DFT results

Calculations on intermetallic CoCuAl in No. 156 with PBEsol+DMFT yield an electronic heat capacity coefficient of 22.926 mJ/(mol K²).

With PBEsol+DMFT, we obtain for intermetallic WV4 in No. 87 an electronic heat capacity coefficient of 20.225 mJ/(mol K²).

With PBEsol+DMFT, we obtain for intermetallic Ir3NiGa2 in No. 164 an electronic heat capacity coefficient of 14.640 mJ/(mol K²).

With PBEsol+DMFT, we obtain for intermetallic MgHfPd2 in No. 123 an electronic heat capacity coefficient of 5.428 mJ/(mol K²).

Calculations on intermetallic Ir4PdPt3 in No. 139 (same cell size and shape as Co4PdPt3) with PBEsol+DMFT yield an electronic heat capacity coefficient of 20.432 mJ/(mol K²).

Calculations on Hf3ZrNb2N6 in P-6m2 with PBEsol+DMFT yield an electronic heat capacity coefficient of 11.29 mJ/(mol K²).

Calculations on Ti4Ru2Fe4Ir2Zn3Ga in No. 42 with PBEsol+DMFT yield an electronic heat capacity coefficient of 97.14 mJ/(mol K²).

With PBEsol+DMFT, we obtain for LaNi in Cmcm (+1% biaxial strain in the (001) plane) an electronic heat capacity coefficient of 4.296 mJ/(mol K²). Experimentally, unstrained LaNi (Cmcm) has a Sommerfeld coefficient of 5 mJ/(mol K²).

With PBEsol+DMFT, we obtain for a (11-20) slab of strontium palladium antimonide SrPdSb (≈9-Å-thick layer with the outermost Sb substituted by P, indices in the ordered crystal's lattice basis) an electronic heat capacity coefficient of 6.744 mJ/(mol K²).

With PBEsol+DMFT, we obtain for Ti3S3Se2Te in P3m1 an electronic heat capacity coefficient of 10.584 mJ/(mol K²).

With PBEsol+DMFT, we obtain for the titanium molybdenum silicide Ti5MoSi2 in No. 115 an electronic heat capacity coefficient of 28.312 mJ/(mol K²).

Calculations on intermetallic Mg2Sc2Co in No. 139 with PBEsol+DMFT yield an electronic heat capacity coefficient of 13.950 mJ/(mol K²).

Calculations on CuAl2-type Ta2Ni in No. 140 with PBEsol+DMFT yield an electronic heat capacity coefficient of 7.956 mJ/(mol K²).

Calculations on Ta10ZrV in C2/m with PBEsol+DMFT yield an electronic heat capacity coefficient of 51.47 mJ/(mol K²).

Calculations on the (110) face of hafnium vanadium carbide Hf2VC3 in No. 139 (4.5 Å thick) with PBEsol+DMFT yield an electronic heat capacity coefficient of 5.880 mJ/(mol K²).

Calculations on the vanadium iridium nitride V3IrN in No. 221 with PBEsol+DMFT yield an electronic heat capacity coefficient of 11.890 mJ/(mol K²).